Within rSCAN, Nb2TaAl [P4/mmm] is found to have a volume of the unit cell (Z = 1) of 69.45 Å³.
Within r2SCAN+SOC, tetragonal MoNb3C2N2 [P4/mmm] is found to have a unit cell volume (Z = 1) of 86.22 Å³.
tetragonal NaPuMoO4(SO4) [I-4] was studied in DFT-r2SCAN, where its unit cell volume equals 305.8 Å³ and its number of formula units Z equals 2.
Within DFT-r2SCAN, C14 Laves phase LuOs2 is found to have a unit cell volume of 207.4 Å³, a number of formula units Z of 4 and a volume per atom of 17.28 Å³.
monoclinic Ag2P2S7 [C2/m] was studied in PET-MAD-S 1.6 (machine-learned potential), where its conventional cell volume equals 507.4 Å³ and its number of formula units Z equals 2.
orthorhombic PbPdS2 [Imma] was studied in SevenNet-0 (machine-learned potential) (remark: doubtful: it relaxed to a cell whose proportions differ from the given one's by over 8%), where its unit cell volume (16 atoms) equals 376.9 Å³.
orthorhombic Ti2CoNiGe2 [Pmc21] was studied in mBEEF, where its cell volume V (Z = 2) equals 160.9 Å³.
Within DFT-PBE, Nd2Ni3SiGe4 [Ibam] is found to have a cell volume (40 atoms) of 682.8 Å³.
Within DFT-r2SCAN, tetragonal Mg3Pt5B2 [P4/mbm] is found to have a unit cell volume (20 atoms) of 278.0 Å³ and a volume per atom of 13.90 Å³.
Within DFT-r2SCAN, cubic Hf2Ir6C [Fm-3m] is found to have a volume of the conventional unit cell of 518.8 Å³, a number of atoms in the cell of 36 and a volume per atom of 14.41 Å³.
orthorhombic Ti2P [Pnma] was studied in DFT-r2SCAN, where its volume of the unit cell equals 176.9 Å³, its number of formula units Z equals 4 and its volume per atom equals 14.74 Å³.
trigonal Pd3Bi5Sb [P31m] was studied in DFT-r2SCAN, where its cell volume V equals 230.0 Å³, its number of atoms in the cell equals 9 and its volume per atom equals 25.56 Å³.
Within OFR2, monoclinic Mg2Si2PSbAs2 [C2] is found to have a unit-cell volume of 383.1 Å³, a number of formula units Z of 2 and a volume per atom of 23.94 Å³.
Within DFT-PBEsol, CuPt-ordered In2AsSb is found to have a unit cell volume (hexagonal axes) of 376.7 Å³, a number of formula units Z of 3 and a volume per atom of 31.39 Å³.
cubic Sr2CuSb [Fm-3m] was studied in WC, where its unit cell volume (Z = 4) equals 462.2 Å³ and its volume per atom equals 28.89 Å³.
Y2Cr2CSi2 [C2/m] was studied in PET-OMat-S (machine-learned potential), where its conventional cell volume equals 224.0 Å³ and its number of atoms in the cell equals 14.